First-principles data

* YPt₂Si₂ [P4/nmm, no. 129]: DFT (r2SCAN) mean on site force constant (Y) 93 N/m, mean on site force constant (Pt) 168 N/m, mean on site force constant (Si) 166 N/m
* SrMgSbBr [R3̄m, no. 166]: r²SCAN+rVV10 shifted to the HSE06 gap refractive index at 589 nm (across c) 2.82, refractive index at 589 nm (along c) 2.68
* Cs₂LiNpCl₆ [Fm3̄m, no. 225]: r²SCAN+U field gradient Vzz (Cs) 0.168 ×10²¹ V/m², field gradient's asymmetry (Cs) 0.00, quadrupole coupling size (Cs) 0.014 MHz, highest NQR line (Cs) 0.003 MHz, field gradient Vzz (Li) 0.00 ×10²¹ V/m², field gradient Vzz (Cl) 3.54 ×10²¹ V/m²
* CaCrF₄ [I4/mcm, no. 140]: r²SCAN+U and HSE06 highest polar longitudinal frequency 582 cm-1
* Al₃AsSb₂ [Cm, no. 8]: hybrid DFT (HSE06) density of states within about 0.2 eV of the Fermi level 0.404 states/eV per atom
* monoclinic ZrO₂ [P2₁/c, no. 14], yttrium–titanium complex (Y_Zr–Ti_Zr): hybrid DFT (HSE06) (remark: the host may rearrange around Ti_Zr–Y_Zr(+1)) transition level above valence band (+1/0) 0.32 eV, transition level below conduction band (+1/0) 4.89 eV
* BaZnP2O7 [P-1], Sr substituting for Ba, 1 in 4: BLYP+D3 (remark: doubtful: it includes the strain energy of another functional's geometry) substitution energy 0.1 eV
* MgTi4Se8 [C2/m]: DFT (r2SCAN) mean field temperature 296 K, Curie Weiss temperature 296 K
* PO2 [Pnma]: HSE06+D3 calculated least direct gap 6.79 eV, density 2.91 g/cm³; vs experiment: PO2 (phase not stated): density = 2.54 g/cm³ (294 K, orthorhombic)
* Be7Cd8SnGe16P32 [C2], no spin: r²SCANh density 4.16 g/cm³
* Mg₂Hf₂Pt₃ [R3̄m, no. 166]: DFT-PBEsol energy of formation -0.9 eV/atom
* Pt₅AgZn₆ [Cmmm, no. 65]: DFT (r2SCAN) states at the Fermi level per eV per atom of its element (Pt 5d) 0.16, states at the Fermi level per eV per atom of its element (Ag 4d) 0.047, states at the Fermi level per eV per atom of its element (Zn 3d) 0.007
* FeZn [P4/mmm, no. 123]: DFT (r2SCAN) calculated band gap 0.0 eV
* Hf3FeCo8 [R3m]: DFT (r2SCAN) resistivity times mean free path along worst axis 19.3 ×10⁻¹⁶ Ω m², spin polarisation of current 47 %
* Ca₂AgAl₇ [P4̄m2, no. 115]: DFT (r2SCAN) calculated band gap 0.0 eV
* AgC₂O₂ [P2₁/c, no. 14]: r²SCAN+rVV10 (remark: without LO-TO splitting) top optical phonon 1810 cm-1
* ZrTi₇Au₂Ag₂ [I4mm, no. 107], under biaxial strain of +1.5% in the (001) plane: DFT (r2SCAN) strain normal to the (001) plane -2.094 %
* YAu₂Bi [Fm3̄m, no. 225]: DFT (r2SCAN) calculated band gap with spin-orbit coupling 0.00 eV
* In₂SnS₅ [P1, no. 1]: r²SCAN + spin-orbit coupling valence spin splitting 5 meV, valence spin splitting coefficient α 0.05 eV Å, conduction spin splitting 0.00 meV
* PaNi₂H₆ [P6/mmm, no. 191]: DFT (r2SCAN) mean Bader charge (Pa) 1.98 e, mean Bader charge (Ni) 0.20 e, mean Bader charge (H) -0.39 e
* Ti₂MoAu [P4/mmm, no. 123]: DFT (r2SCAN) energy of formation -0.4 eV/atom
* Sb in place of N at the interface of AlN on GaN(0001), 2.85×10¹⁴ per cm²: DFT (r2SCAN) segregation energy (from the interior of GaN) 0.00 eV, segregation energy (from the interior of AlN) -2.08 eV, partition energy (inside AlN less inside GaN) 2.08 eV
* Sc₂Pd₂Si [C2/c, no. 15]: DFT (r2SCAN) (remark: metallic, and in good metals electrons carry most of the heat) bulk over shear modulus 2.85, longitudinal sound speed 5.42 km/s, transverse sound speed 2.65 km/s, mean sound speed 2.98 km/s, Debye temperature 343 K, minimum lattice thermal conductivity 0.89 W/(m K)
* MnCrCl₆ [C2, no. 5]: hybrid DFT (HSE06) calculated least direct gap 1.64 eV
* Zn₅Se₄S [R3m, no. 160], hole carriers: HSE06 + spin-orbit coupling Seebeck coefficient at 300 K (doping 1e+18 per cm³) 432 μV/K, Seebeck coefficient at 300 K (doping 1e+19 per cm³) 242 μV/K, Seebeck coefficient at 300 K (doping 1e+20 per cm³) 98 μV/K, Seebeck coefficient at 300 K (doping 1e+21 per cm³) 40 μV/K
* Pmmn Cu3Sn(001) on P-1 HfZrO4(101) [baddeleyite (-101)]: r²SCAN+rVV10 (remark: this method failed a lab check: work of separation) work of separation 0.854 J/m²
* hexagonal Ho (101̄0) on cubic LiCl (100): r²SCAN+rVV10 (remark: this method failed a lab check: work of separation) work of separation 0.583 J/m²
* Ru₂CO [R3m, no. 160]: PET-OMAD-S (machine-learned potential) lowest optical phonon at the zone centre (negative if imaginary) 145.0 cm⁻¹
* HfZrO₄ [Pc, no. 7], hydrogen–vacancy complex (Hᵢ–V_O), long-range-ordered alloy: PBE0 binding energy (positive if they attract) (v_O(+2) + H_i(+1) → v_O–H_i(+3)) -0.13 eV, binding energy (positive if they attract) (v_O(0) + H_i(-1) → v_O–H_i(-1)) 0.75 eV, binding energy (positive if they attract) (v_O(-1) + H_i(-1) → v_O–H_i(-2)) 0.67 eV, binding energy (positive if they attract) (v_O(-2) + H_i(-1) → v_O–H_i(-3)) 0.56 eV
* InGa₆P₄Sb₃ [Cm, no. 8]: hybrid DFT (HSE06) volume 24 Å³/atom
* YbIn₃ [Pm3̄m, no. 221]: DFT-PBE energy of formation -0.4 eV/atom
* LaIrIn₂ [Cmcm, no. 63], dilute Sr dopant: DFT (r2SCAN) (remark: it replaces La) heat of solution at saturation 0.14 eV, change of volume 1.3 Å³ per solute atom